barium metatantalate (BaTa₂O₆) (No. 162), substitutional potassium impurity at the barium site (K_Ba) by r2SCAN with HSE06 band edges -> emission bandwidth at 300 K for electron capture by a center of charge 0 0.81 eV
In₃AsP₂ (No. 9), phosphorus-site vacancy (V_P), Wyck. 4a, frac. coords. 0.38 0.42 0.13 by r2SCAN+rVV10 with HSE06 band edges (remark: further charges may be stable) -> luminescence band width at 300 K for capture of a hole by the defect with charge -1 0.27 eV
NbO(AsO4) (P4/n), Pr on Nb's site by r2SCAN with HSE06 band edges -> emission bandwidth at 300 K for electron capture by a center of charge -1 0.79 eV
LaPS4 (I41/acd), Zr on La's site, site 8a at 0 0.25 0.38 by r2SCAN+rVV10 with HSE06 band edges -> luminescence band width at 300 K for capture of a hole by the defect with charge 0 0.40 eV
CuZn₂AlS₄ (No. 121), substitutional lithium impurity at the zinc site (Li_Zn) by r2SCAN with HSE06 band edges (remark: further charges may be stable) -> emission bandwidth at 300 K for electron capture by a center of charge 0 0.25 eV
monoclinic gallium(III) oxide, substitutional cerium impurity at the gallium site (Ce_Ga), Wyckoff position 4i (0.34, 0, 0.19) by HSE06 (remark: further charges may be stable) -> luminescence band width at 300 K for capture of a hole by the defect with charge 0 0.70 eV
Na₂PdP₂O₇ (No. 15), sodium-on-palladium antisite (Na_Pd) by r2SCAN with HSE06 band edges (remark: further charges may be stable) -> emission bandwidth at 300 K for electron capture by a center of charge 0 0.70 eV
B-niobium(V) oxide (No. 15), substitutional tin impurity at the niobium site (Sn_Nb) by HSE06 -> emission bandwidth at 300 K for electron capture by a center of charge 0 0.75 eV